Calculated properties

| Formula | Symmetry | Method | Result |
|---|---|---|---|
| Mn4Ir2Pd4Si | P4/mmm | r²SCAN | cell volume 159.7 Å³; number of atoms in the cell 11 |
| monoclinic CuF2 | P2_1/c | r²SCAN | conventional cell volume 68.82 Å³; number of formula units Z 2 |